Calculated properties

When N1 Rh2 Zr6 (P2_1/c) is calculated with r²SCAN, the EFG V_zz (Rh) is 12.1 ×10²¹ V/m², the asymmetry parameter of the electric field gradient at Rh is 0.11, the EFG V_zz (N) is 0.61 ×10²¹ V/m², the asymmetry parameter of the electric field gradient at N is 0.84, the size of the N NMR quadrupolar coupling C_Q is 0.303 MHz and the highest N NQR frequency is 0.292 MHz.
We ran r2SCAN+U+rVV10 on Cu3 F2 O6 Te2 (C2/m) and found that its EFG V_zz (Te) is -44.2 ×10²¹ V/m², its asymmetry parameter of the electric field gradient at Te is 0.36, its EFG V_zz (F) is 7.69 ×10²¹ V/m² and its asymmetry parameter of the electric field gradient at F is 0.30.
We ran r2SCAN+rVV10 on K3 La3 S8 Sn1 (R-3m) and found that its EFG V_zz (K) is -1.76 ×10²¹ V/m², its asymmetry parameter of the electric field gradient at K is 0.09, its size of the K NMR quadrupolar coupling C_Q is 2.57 MHz, its highest K NQR frequency is 1.29 MHz, its EFG V_zz (La) is 10.5 ×10²¹ V/m² and its asymmetry parameter of the electric field gradient at La is 0.26.
When Al3 Co1 Ge2 Hf3 (P-62m) is calculated with r²SCAN, the EFG V_zz (Hf) is -9.18 ×10²¹ V/m², the asymmetry parameter of the electric field gradient at Hf is 0.12, the size of the Hf NMR quadrupolar coupling C_Q is 748 MHz, the highest Hf NQR frequency is 160 MHz, the EFG V_zz (Co) is -0.68 ×10²¹ V/m² and the asymmetry parameter of the electric field gradient at Co is 0.00.
We ran r²SCAN on Ca5V3O12Cl apatite and found that its EFG V_zz (V) is -3.36 ×10²¹ V/m², its asymmetry parameter of the electric field gradient at V is 0.37, its size of the V NMR quadrupolar coupling C_Q is 4.22 MHz, its highest V NQR frequency is 0.892 MHz, its EFG V_zz (Cl) is -0.51 ×10²¹ V/m² and its asymmetry parameter of the electric field gradient at Cl is 0.00.
We ran r2SCAN+rVV10 on Sr2Sn2As2P (C2/m) and found that its EFG V_zz (Sr) is 3.81 ×10²¹ V/m², its asymmetry parameter of the electric field gradient at Sr is 0.35, its size of the Sr NMR quadrupolar coupling C_Q is 28.1 MHz, its highest Sr NQR frequency is 4.64 MHz, its EFG V_zz (Sn) is -5.65 ×10²¹ V/m² and its asymmetry parameter of the electric field gradient at Sn is 0.12.
When Al2 Cl8 Ra1 (P2/c) is calculated with r2SCAN+rVV10, the EFG V_zz (Ra) is -14.7 ×10²¹ V/m², the asymmetry parameter of the electric field gradient at Ra is 0.63, the EFG V_zz (Al) is 0.68 ×10²¹ V/m², the asymmetry parameter of the electric field gradient at Al is 0.57, the size of the Al NMR quadrupolar coupling C_Q is 2.40 MHz and the highest Al NQR frequency is 0.681 MHz.
When MgCu2-type HfMo2 is calculated with r²SCAN, the EFG V_zz (Hf) is 0.00 ×10²¹ V/m², the EFG V_zz (Mo) is 1.05 ×10²¹ V/m², the asymmetry parameter of the electric field gradient at Mo is 0.00, the size of the Mo NMR quadrupolar coupling C_Q is 0.556 MHz and the highest Mo NQR frequency is 0.167 MHz.
When Ba5SnTe6 (C2/m) is calculated with r2SCAN+rVV10, the EFG V_zz (Sn) is -0.128 ×10²¹ V/m² and the asymmetry parameter of the electric field gradient at Sn is 0.25.
We ran r2SCAN+rVV10 on CsCeSnSe4 (P21/m) and found that its EFG V_zz (Cs) is 4.44 ×10²¹ V/m², its asymmetry parameter of the electric field gradient at Cs is 0.18, its size of the Cs NMR quadrupolar coupling C_Q is 0.368 MHz, its highest Cs NQR frequency is 0.079 MHz, its EFG V_zz (Sn) is -4.16 ×10²¹ V/m² and its asymmetry parameter of the electric field gradient at Sn is 0.88.
We ran r²SCAN on Ga2 Mn1 Zr8 (Immm) and found that its EFG V_zz (Mn) is 5.34 ×10²¹ V/m², its asymmetry parameter of the electric field gradient at Mn is 0.02, its size of the Mn NMR quadrupolar coupling C_Q is 42.6 MHz, its highest Mn NQR frequency is 12.8 MHz, its EFG V_zz (Ga) is 2.39 ×10²¹ V/m² and its asymmetry parameter of the electric field gradient at Ga is 0.72.
We ran r²SCAN on C1 In1 Rh3 (Pm-3m) and found that its EFG V_zz (Rh) is 1.07 ×10²¹ V/m², its asymmetry parameter of the electric field gradient at Rh is 0.00, its EFG V_zz (In) is 0.00 ×10²¹ V/m² and its EFG V_zz (C) is 0.00 ×10²¹ V/m².
We ran r²SCAN on UCu4Au (F-43m) and found that its EFG V_zz (Cu) is -4.18 ×10²¹ V/m², its asymmetry parameter of the electric field gradient at Cu is 0.07, its size of the Cu NMR quadrupolar coupling C_Q is 22.3 MHz and its highest Cu NQR frequency is 11.1 MHz.
We ran r2SCAN+U on K2PaPuO6 (P4/mmm) and found that its EFG V_zz (K) is 0.00 ×10²¹ V/m².
When Al1 Ca1 Mg1 Y1 (P4mm) is calculated with r²SCAN, the EFG V_zz (Mg) is 0.66 ×10²¹ V/m², the asymmetry parameter of the electric field gradient at Mg is 0.00, the size of the Mg NMR quadrupolar coupling C_Q is 3.20 MHz, the highest Mg NQR frequency is 0.960 MHz, the EFG V_zz (Al) is -1.01 ×10²¹ V/m² and the asymmetry parameter of the electric field gradient at Al is 0.00.
When Rh2 Sb1 Sn1 (Pmn2_1) is calculated with r²SCAN, the EFG V_zz (Sn) is 10.4 ×10²¹ V/m², the asymmetry parameter of the electric field gradient at Sn is 0.74, the EFG V_zz (Sb) is -9.80 ×10²¹ V/m², the asymmetry parameter of the electric field gradient at Sb is 0.85, the size of the Sb NMR quadrupolar coupling C_Q is 129 MHz and the highest Sb NQR frequency is 34.9 MHz.
We ran r²SCAN on Ag1 La1 Zn1 (C2/m) and found that its EFG V_zz (La) is 6.56 ×10²¹ V/m², its asymmetry parameter of the electric field gradient at La is 0.38, its size of the La NMR quadrupolar coupling C_Q is 32.7 MHz, its highest La NQR frequency is 6.90 MHz, its EFG V_zz (Ag) is 9.67 ×10²¹ V/m² and its asymmetry parameter of the electric field gradient at Ag is 0.36.
We ran r²SCAN on Ge2 Si2 Sr3 (Immm) and found that its EFG V_zz (Ge) is -10.4 ×10²¹ V/m², its asymmetry parameter of the electric field gradient at Ge is 0.37, its size of the Ge NMR quadrupolar coupling C_Q is 49.2 MHz, its highest Ge NQR frequency is 8.12 MHz, its EFG V_zz (Si) is -3.92 ×10²¹ V/m² and its asymmetry parameter of the electric field gradient at Si is 0.17.
We ran r²SCAN on P2 Rh1 Se3 Y6 (C2/m) and found that its EFG V_zz (Rh) is 3.09 ×10²¹ V/m², its asymmetry parameter of the electric field gradient at Rh is 0.26, its EFG V_zz (P) is 0.47 ×10²¹ V/m² and its asymmetry parameter of the electric field gradient at P is 0.18.
When Ni2 P4 Sr1 (Fddd) is calculated with r²SCAN, the EFG V_zz (Sr) is 3.35 ×10²¹ V/m², the asymmetry parameter of the electric field gradient at Sr is 0.57, the size of the Sr NMR quadrupolar coupling C_Q is 24.7 MHz, the highest Sr NQR frequency is 4.01 MHz, the EFG V_zz (Ni) is -1.83 ×10²¹ V/m² and the asymmetry parameter of the electric field gradient at Ni is 0.39.
We ran r²SCAN on Ca1 Pd1 Sr3 (C2/m) and found that its EFG V_zz (Ca) is -3.85 ×10²¹ V/m², its asymmetry parameter of the electric field gradient at Ca is 0.08, its size of the Ca NMR quadrupolar coupling C_Q is 3.80 MHz, its highest Ca NQR frequency is 0.813 MHz, its EFG V_zz (Pd) is -0.87 ×10²¹ V/m² and its asymmetry parameter of the electric field gradient at Pd is 0.59.
We ran r²SCAN on Ba1 Cs3 F9 Mg2 (P-3m1) and found that its EFG V_zz (Ba) is -8.70 ×10²¹ V/m², its asymmetry parameter of the electric field gradient at Ba is 0.00, its size of the Ba NMR quadrupolar coupling C_Q is 49.6 MHz, its highest Ba NQR frequency is 24.8 MHz, its EFG V_zz (Mg) is 0.179 ×10²¹ V/m² and its asymmetry parameter of the electric field gradient at Mg is 0.00.
When Mg1 Pt2 Sr1 Zn2 (P-3m1) is calculated with r²SCAN, the EFG V_zz (Sr) is -4.41 ×10²¹ V/m², the asymmetry parameter of the electric field gradient at Sr is 0.00, the size of the Sr NMR quadrupolar coupling C_Q is 32.5 MHz, the highest Sr NQR frequency is 5.42 MHz, the EFG V_zz (Mg) is 0.60 ×10²¹ V/m² and the asymmetry parameter of the electric field gradient at Mg is 0.00.
We ran r2SCAN+U on B2 Co1 O6 Sr2 (C2/m) and found that its EFG V_zz (Sr) is 4.99 ×10²¹ V/m², its asymmetry parameter of the electric field gradient at Sr is 0.11, its size of the Sr NMR quadrupolar coupling C_Q is 36.8 MHz, its highest Sr NQR frequency is 6.13 MHz, its EFG V_zz (Co) is 9.87 ×10²¹ V/m² and its asymmetry parameter of the electric field gradient at Co is 0.53.
When La2 P1 Pt6 Zn1 (Pmmn) is calculated with r²SCAN, the EFG V_zz (La) is 2.66 ×10²¹ V/m², the asymmetry parameter of the electric field gradient at La is 0.26, the size of the La NMR quadrupolar coupling C_Q is 13.2 MHz, the highest La NQR frequency is 2.82 MHz, the EFG V_zz (Zn) is -6.68 ×10²¹ V/m² and the asymmetry parameter of the electric field gradient at Zn is 0.07.
We ran r²SCAN on LaTiTaO6 (Pna21) and found that its EFG V_zz (La) is 16.3 ×10²¹ V/m², its asymmetry parameter of the electric field gradient at La is 0.15, its size of the La NMR quadrupolar coupling C_Q is 81.2 MHz, its highest La NQR frequency is 17.4 MHz, its EFG V_zz (Ti) is -2.07 ×10²¹ V/m² and its asymmetry parameter of the electric field gradient at Ti is 0.78.
We ran r2SCAN+rVV10 on Cd1 Ge1 Se4 Sr1 (Ama2) and found that its EFG V_zz (Ge) is -2.44 ×10²¹ V/m², its asymmetry parameter of the electric field gradient at Ge is 0.68, its size of the Ge NMR quadrupolar coupling C_Q is 11.5 MHz and its highest Ge NQR frequency is 1.85 MHz.
We ran r²SCAN on B8 Cr2 Sc1 Y1 (Pmc2_1) and found that its EFG V_zz (Y) is -3.19 ×10²¹ V/m², its asymmetry parameter of the electric field gradient at Y is 0.62, its EFG V_zz (Sc) is -1.32 ×10²¹ V/m², its asymmetry parameter of the electric field gradient at Sc is 0.54, its size of the Sc NMR quadrupolar coupling C_Q is 7.02 MHz and its highest Sc NQR frequency is 1.46 MHz.
We ran r²SCAN on Y2IrSn6 (Cmmm) and found that its EFG V_zz (Y) is 1.22 ×10²¹ V/m² and its asymmetry parameter of the electric field gradient at Y is 0.46.
When Au4 Ba5 Sr1 (C2/m) is calculated with r²SCAN, the EFG V_zz (Sr) is 0.52 ×10²¹ V/m², the asymmetry parameter of the electric field gradient at Sr is 0.12, the size of the Sr NMR quadrupolar coupling C_Q is 3.80 MHz and the highest Sr NQR frequency is 0.633 MHz.
We ran r²SCAN on Ba2 F8 La1 (I4/mmm) and found that its EFG V_zz (Ba) is 2.66 ×10²¹ V/m², its asymmetry parameter of the electric field gradient at Ba is 0.55, its size of the Ba NMR quadrupolar coupling C_Q is 15.2 MHz, its highest Ba NQR frequency is 7.95 MHz, its EFG V_zz (La) is 4.77 ×10²¹ V/m² and its asymmetry parameter of the electric field gradient at La is 0.32.
When C1 Cl1 Na3 O3 (R-3c) is calculated with r²SCAN, the EFG V_zz (Na) is 0.77 ×10²¹ V/m², the asymmetry parameter of the electric field gradient at Na is 0.47, the size of the Na NMR quadrupolar coupling C_Q is 1.93 MHz, the highest Na NQR frequency is 1.00 MHz, the EFG V_zz (C) is 3.21 ×10²¹ V/m² and the asymmetry parameter of the electric field gradient at C is 0.00.